Simulation summary

crystal, space group, functional, result
rhombohedral HfTiCN, R3m, CHGNet 0.3.0 (machine-learned potential), "conventional cell volume (hexagonal axes, Z = 3) 132.7 Å³"
hexagonal neodymium vanadium germanide NdVGe3, P63/mmc, r2SCAN, conventional cell volume (10 atoms) 192.2 Å³
orthorhombic Fe2PtPd3Ir2 intermetallic, Pmmm, r2SCAN, conventional cell volume (8 atoms) 114.1 Å³
hexagonal yttrium zirconium boride YZrB4, P6/mmm, LDA, conventional cell volume (6 atoms) 64.05 Å³
Ti3Nb2Sb, P321, r2SCAN, conventional cell volume 427.9 Å³; number of atoms in the cell 24
rhombohedral rubidium manganese oxide Rb3Mn2O8, R-3m, r²SCAN+U, "conventional cell volume (hexagonal axes, Z = 3) 669.6 Å³"
orthorhombic ordered AlAs0.5Sb0.5, Pmn21, r2SCAN, conventional cell volume 208.2 Å³; number of atoms in the cell 8
rhombohedral YSbO3, R3m, WC, "conventional cell volume (hexagonal axes, Z = 3) 261.4 Å³"
monoclinic hafnium tin sulfide HfSnS4, C2/c, PBE, conventional cell volume 1214 Å³; number of atoms in the cell 48; volume per atom 25.30 Å³
rock-salt ScS, Fm-3m, TM, conventional cell volume 140.3 Å³; number of formula units Z 4
SrCd, Pm-3m, PBEsol+D3(BJ), conventional cell volume 59.12 Å³; number of formula units Z 1
hexagonal tungsten mononitride (WN), P63/mmc, PBE, conventional cell volume 82.34 Å³; number of atoms in the cell 8
Mg4Sn2STe5, P3m1, PBEsol, conventional cell volume (12 atoms) 315.4 Å³; volume per atom 26.29 Å³
tetragonal Au3Cu intermetallic, I4/mmm, vdW-DF, conventional cell volume (8 atoms) 143.0 Å³
Zn4Ga3Al5O16, P2, HSE06, conventional cell volume 273.3 Å³; number of formula units Z 1
orthorhombic CaB2C6, Fmm2, r2SCAN, conventional cell volume 409.3 Å³; number of formula units Z 4
orthorhombic silver silicide Ag4Si, Cmmm, PBEsol, conventional cell volume 172.5 Å³; number of formula units Z 2
Hf2ZrO6, I4/mmm, PBEsol, conventional cell volume (18 atoms) 191.6 Å³; volume per atom 10.64 Å³
Pt8Si, I4/mmm, r2SCAN, conventional cell volume 269.5 Å³; number of formula units Z 2
hexagonal ordered Cs2NaP0.5As0.5, P-6m2, r2SCAN, conventional cell volume (8 atoms) 319.0 Å³; volume per atom 39.87 Å³
triclinic KMnCl3·2H2O, P-1, r²SCAN+U, conventional cell volume 351.6 Å³; number of atoms in the cell 22; volume per atom 15.98 Å³
tetragonal ordered CoGe0.5Si0.5, P4/mmm, LDA, conventional cell volume (4 atoms) 43.94 Å³
trigonal hafnium tantalum molybdenum carbide HfTaMoC3, P-3m1, PET-MAD-S 1.6 (machine-learned potential), conventional cell volume (12 atoms) 135.2 Å³; volume per atom 11.27 Å³
trigonal ordered Mg0.125Zn0.875S0.75Se0.25, P3m1, PBEsol, conventional cell volume (16 atoms) 326.1 Å³
rhombohedral cesium yttrium bromide Cs3Y2Br9, R-3c, r²SCAN+rVV10, conventional cell volume (hexagonal axes) 3027 Å³; number of formula units Z 6
Na3AlF6, I4/mmm, r2SCAN, conventional cell volume (20 atoms) 281.8 Å³
orthorhombic strontium calcium germanide SrCaGe, Pnma, r2SCAN, conventional cell volume 366.2 Å³; number of atoms in the cell 12
rhombohedral Al6C3N2, R-3m, PBEsol, "conventional cell volume (hexagonal axes, 33 atoms) 370.5 Å³; volume per atom 11.23 Å³"
orthorhombic La3Pd2Sn2 intermetallic, Pbcm, r2SCAN, conventional cell volume (28 atoms) 743.7 Å³
Tl2O6BrCl, R3m, HSE06, "conventional cell volume (hexagonal axes, 30 atoms) 580.1 Å³"
TiWN2, Pmm2, PBEsol, conventional cell volume 38.81 Å³; number of atoms in the cell 4; volume per atom 9.703 Å³
rhombohedral Y3RhAl5 intermetallic, R-3m, r2SCAN, "conventional cell volume (hexagonal axes, Z = 6) 1051 Å³"